First-principles data

According to DFT (r2SCAN), WAlB4 in Immm has a density of states at the Fermi energy of 0.31 per eV per atom. At the DFT (r2SCAN) level, the (013) surface of P$_{2}$O$_{5}$ in Pnma shows a surface energy of 0.5 J/m². According to DFT (r2SCAN), CrCo$_{2}$Os in Cmcm has an orbital-resolved DOS at E$_{F}$ for Cr 3d (eV⁻¹ per Cr atom) of 0.49, an orbital-resolved DOS at E$_{F}$ for Co 3d (eV⁻¹ per Co atom) of 0.45 and an orbital-resolved DOS at E$_{F}$ for Os 5d (eV⁻¹ per Os atom) of 0.51. According to r²SCAN+rVV10, amorphous Ta72Zr23Nb5 oxide (remark: a learned potential made the glass) has a harmonic phonon specific heat at 100 K of 0.137 J g⁻¹ K⁻¹, a harmonic phonon specific heat at 150 K of 0.202 J g⁻¹ K⁻¹, a harmonic phonon specific heat at 200 K of 0.253 J g⁻¹ K⁻¹, a harmonic phonon specific heat at 250 K of 0.292 J g⁻¹ K⁻¹, a harmonic phonon specific heat at 300 K of 0.321 J g⁻¹ K⁻¹ and a harmonic phonon specific heat at 400 K of 0.359 J g⁻¹ K⁻¹. According to HSE06 + spin-orbit coupling, valence-band holes in YbMgGa$_{4}$ in P$\bar{6}$m2 has a Seebeck coefficient at 900 K and a carrier concentration of 1e+18 cm⁻³ of -22 μV K⁻¹, a Seebeck coefficient at 900 K and a carrier concentration of 1e+19 cm⁻³ of -22 μV K⁻¹, a Seebeck coefficient at 900 K and a carrier concentration of 1e+20 cm⁻³ of -22 μV K⁻¹ and a Seebeck coefficient at 900 K and a carrier concentration of 1e+21 cm⁻³ of -16 μV K⁻¹. According to WC, Sc$_{2}$FeCo$_{3}$ in R$\bar{3}$m has a density of electronic states g(E) within roughly 0.2 eV on either side of the Fermi level of 1.158 states/eV per atom, a spin polarisation in the vicinity of the Fermi level of -15.24 % and a largest atomic spin magnetic moment of 1.809 μ_B. At the DFT (r2SCAN) level, La$_{2}$MnSb$_{4}$ in P$\bar{4}$m2 shows a V/N of 30 A^3/atom. At the DFT (r2SCAN) level, MnB4 in Pnnm shows a largest site-resolved magnetic moment of 0.73 μ_B, a net magnetization of 0.00 T, a Fermi-level spin polarization magnitude of 0.00 % and a ferromagnetic stabilization energy relative to the lowest competing magnetic order of -15 meV per magnetic atom. According to r²SCAN+U+rVV10, FeSbO$_{2}$Cl in P1 has a minimum antimony–oxygen bond distance d$_{min}$ of 2.02 angstrom, a minimum iron–oxygen bond distance d$_{min}$ of 2.08 angstrom and a minimum iron–chlorine bond distance d$_{min}$ of 2.43 angstrom. At the DFT (r2SCAN) level, AgAuNi$_{10}$ in C2/m (remark: doubtful) shows a transverse sound velocity v$_{t}$ of the polycrystalline aggregate of 2.710 km/s and a Debye temperature (elastic) of 397.6 K. At the r²SCAN+rVV10 with HSE06 band edges level, lithium replacing zinc in ordered Hg$_{0.25}$Zn$_{0.75}$Te in Pmn2$_{1}$ (4b (0.25 0.34 0.49), allowed μ$_{i}$ giving the lowest defect E$_{form}$) shows a formation energy with the Fermi level at midgap of -0.10 eV. At the DFT (r2SCAN) level, Ba2GdO3Br in P4/nmm shows a Br quadrupolar coupling constant C$_{Q}$ (absolute value) of 17.1 MHz and a highest Br NQR frequency of 8.57 MHz. According to DFT (r2SCAN), BiIrTe in P213 has a maximum polar LO phonon wavenumber of 192 cm^-1. At the r²SCAN+U level, NiMoO$_{4}$ in P2$_{1}$/c shows an electron effective mass m* of 10.00 m0. According to r²SCAN+rVV10 with HSE06 band edges, face-centered cubic Ag(100) on brownmillerite Ba$_{2}$In$_{2}$O$_{5}$(100) (remark: this method failed a lab check: a barrier's change between two metals on one substrate) has a φ$_{Bn}$ of 1.18 eV and a φ$_{Bp}$ of 1.00 eV. According to DFT (r2SCAN), Sc$_{2}$RuPtGa$_{4}$ in Amm2 has a Re ε$_{r}$ at 633 nm wavelength of -1.5 and an imaginary dielectric function ε$_{2}$(633 nm) of 17. According to DFT (r2SCAN), AlTi7N8 in Fm-3m has a shear modulus of 194 GPa, a modulus of elasticity of 476 GPa, a Poisson's ratio (μ) of 0.23, a theoretical density of 5.26 g/cm3, a modulus of hydrostatic compression of 293 GPa and a universal elastic anisotropy index of 0.08. According to PBEsol + spin-orbit coupling, BaPtAs$_{2}$ in Cmcm has an intraband plasma frequency Ω$_{p}$ of 3.7 eV, an rms electron speed at E$_{F}$ of 0.59 ×10⁶ m/s, a DOS at E$_{F}$ summed over both spin channels of 0.33 per eV per atom, an electron-phonon interaction constant λ$_{el}$-ph of 0.51, a transport EPC parameter of 0.50 and a median phonon energy weighted by α_tr²F(ω)/ω of 11 meV. At the DFT (r2SCAN) level, rock-salt ScS shows a bulk elastic modulus of 107 GPa. According to DFT (r2SCAN), Zr$_{4}$As$_{5}$ in P$\bar{3}$m1 has a shear modulus of 43 GPa and a modulus of elasticity of 113 GPa. According to DFT (r2SCAN), the (20$\bar{2}$1) surface of Ta$_{6}$CN$_{2}$ in P$\bar{3}$1m has a surface energy of 3.1 J/m². According to DFT (r2SCAN), Sr3Ni2Ge3 in Cmcm has a bare plasma frequency ω$_{pl}$ of 3.18 eV, an rms Fermi velocity ⟨v_F²⟩^(1/2) of 3.54 ×10⁵ m/s, a ρ$_{0}$ × λ of 19.4 ×10⁻¹⁶ Ω m², a ħω_p,min of 1.75 eV, a Drude plasma energy (maximum over directions) of 4.27 eV and a ρλ along the most favorable axis of 10.9 ×10⁻¹⁶ Ω m². At the a learned potential, harmonic, on a structure that the potential relaxed and DFT didn't level, K2MnF6 in Fm-3m shows a lowest zone-center optical phonon frequency (MLIP, imaginary shown as negative) of 53 cm^-1, a ML-potential frequency of the top Gamma-point phonon excluding the LO shift of 645 cm^-1, a lowest phonon frequency at cell-doubling wavevectors from a machine-learning potential (negative if imaginary) of 46 cm^-1, a largest imaginary phonon frequency from a machine-learning potential (given as negative, 0 if none) of 0 cm^-1, a highest phonon frequency from a machine-learned interatomic potential of 705 cm^-1 and an average phonon frequency from a machine-learning interatomic potential of 275 cm^-1. According to DFT (r2SCAN), Nb2Ni3Ir3 in Pmmm has a main component V$_{zz}$ of the EFG tensor at Nb of 2.34 ×10²¹ V/m², an EFG asymmetry parameter η at the Nb site of 0.86, a Nb quadrupolar coupling constant C$_{Q}$ (absolute value) of 18.1 MHz and a highest Nb NQR frequency of 2.83 MHz. According to hybrid DFT (HSE06), chromium replacing lithium in ordered LiTa$_{0.25}$Nb$_{0.75}$O$_{3}$ in R3 (site at 0 0 0.5, multiplicity 3, Wyckoff letter a) (remark: further charges may be stable) has a charge-state transition level (+2/+1) referenced to the VBM of 4.41 eV and a charge-state transition level (+2/+1) under the CBM of 0.70 eV. According to r²SCAN+rVV10, Mg$_{2}$Sn$_{2}$Bi in P2$_{1}$/m has a density of states at the Fermi energy of 0.39 per eV per atom. At the r²SCAN+rVV10 level, amorphous Si$_{0.61}$Y$_{0.39}$O$_{1.16}$N$_{0.43}$ (remark: a learned potential made the glass) shows a mass per unit volume of 3.77 g/cm3. At the DFT (r2SCAN) level, YAl$_{3}$N$_{4}$ in Cm shows a root-mean-square displacement of yttrium atoms along a at 298 K of 0.071 angstrom, a root-mean-square displacement of yttrium atoms along b at 298 K of 0.065 angstrom, a root-mean-square displacement of yttrium along the c axis at 298 K of 0.065 angstrom, a root-mean-square displacement of aluminum atoms along a at 298 K of 0.066 angstrom, a root-mean-square displacement of aluminum atoms along b at 298 K of 0.064 angstrom and a root-mean-square displacement of aluminum along the c axis at 298 K of 0.065 angstrom. At the DFT (PBEsol) level, 2H-CuGaO$_{2}$ (uniaxial strain ε = -1% along [0001]) shows a frequency of the lowest Γ-point optical mode (negative values denote imaginary frequencies) of 50.19 cm^-1, a mean high-frequency relative permittivity of 5.893 and a direction-averaged n(0) of 2.428. At the TM level, GaAlBAs$_{3}$ in P3m1 (external pressure of 10 GPa) shows a calculated band gap of 0.4 eV. According to r²SCAN+rVV10, Pb$_{3}$GaCl$_{7}$ in C2/m has a 3p orbital population per Cl atom (occupied states) of 5.5 and an occupied Cl 3p band center relative to the valence band maximum of -1.84 eV. According to r²SCAN+rVV10, Co$_{3}$Al$_{2}$Ge in P$\bar{3}$m1 has a theoretical density of 7.40 g/cm3, a decomposition energy (negative if stable) of 26 meV per atom, a cohesive energy per atom of 4.79 eV atom⁻¹ and a N(E$_{F}$) of 0.32 per eV per atom.